Computed values

| crystal | symmetry | case | experimental value | functional | remark | result |
|---|---|---|---|---|---|---|
| Cs2HgPdCl6 | I4/mmm | - | - | r2SCAN+rVV10 | - | crystallographic density D_x 4.52 g/cm³; formation energy with respect to competing phases -12 meV per atom; cohesive energy per atom 2.94 eV/atom |
| LaCoAlCmO6 | P21 | - | - | r2SCAN+U | - | E_f -3.05 eV/atom |
| K2CuCl2F2 | I4/mmm | - | - | r²SCAN | - | atomic volume 19.4 Å^3/atom |
| YNi3Be2 | P6/mmm | - | - | r2SCAN+rVV10 | - | net spin moment 0.00 μ_B/atom |
| CaSO4 | P6222 | - | CaSO4 (anhydrite, Cmcm): thermal conductivity = 5.15 W/(m K) (273 K) | Boltzmann equation in r2SCAN | - | wave-like tunneling fraction of the lattice thermal conductivity at 300 K from the Boltzmann transport equation with r2SCAN 16 %; r2SCAN direction-averaged lattice thermal conductivity κ_L at 300 K 2.71 W/(m K); κ_L anisotropy (max/min) at 300 K from the r²SCAN phonon BTE 1.51; lattice contribution to the thermal conductivity along the least conducting axis at 300 K, calculated by solving the BTE with the r²SCAN functional 2.32 W/(m K); average phonon broadening relative to mode frequency at 300 K from the BTE with the r2SCAN functional 3.0 % |
| anatase-type SnO2 | I41/amd | - | SnO2 (rutile, P42/mnm): highest zone-centre phonon = 782 cm⁻¹ (single crystal, B2g) | PBEsol | without LO-TO splitting | maximum zone-center phonon frequency (no LO-TO splitting) 722 1/cm |
| HfZrN2 | P-6m2 | - | - | r²SCAN | - | lowest Γ-point phonon frequency excluding acoustic modes (imaginary reported as negative) 153.5 1/cm; phonon contribution to the basal-plane electrical resistivity at 300 K 37.63 μΩ-cm; 300 K lattice-scattering resistivity along c 10.22 μΩ-cm; electron-phonon coupling parameter 0.421; electronic mean free path ℓ at 300 K 7.789 nm |
| KHg2-type SrAl2 | - | - | - | r²SCAN | - | minimum over directions of the r2SCAN phonon-limited resistivity ρ at 300 K 16.82 μΩ-cm; r2SCAN electrical resistivity anisotropy ratio (max/min) 2.79; phonon-limited resistivity at 77 K from the Ziman formula (r2SCAN) 3.48 μΩ-cm; phonon-limited temperature coefficient of resistivity α (r2SCAN, 300 K) 0.379 % per K; Drude momentum relaxation time at T = 300 K calculated with r²SCAN 30.8 fs; r2SCAN plasma frequency 2.40 eV |
| Ga5AlAs6 | Cm | - | - | PET-OMAD-S (machine-learned potential) | - | G_Hill 35.77 GPa; Hill-averaged Young's modulus 90.95 GPa; ν_H 0.271; theoretical Vickers hardness (H_v, empirical model) 5.401 GPa; polycrystalline longitudinal elastic wave velocity v_l 4.767 km s⁻¹; transverse sound velocity v_t of the polycrystalline aggregate 2.670 km s⁻¹ |
| delta-GaSe | - | 2D slab, 1-layer | - | r2SCAN+D3(BJ) | - | cleavage energy E_cl 0.26 J/m² |
| SiSe2 | P41212 | - | - | PBEsol | - | bulk modulus K 22 GPa |
| CaCoH3 | Pm-3m | - | - | r²SCAN | - | frequency of the highest optical mode at q = 0 neglecting LO–TO splitting 1374 1/cm; frequency of the lowest-lying optical mode 202 1/cm; in-phase vibration frequency of H and its periodic replicas 1031 1/cm |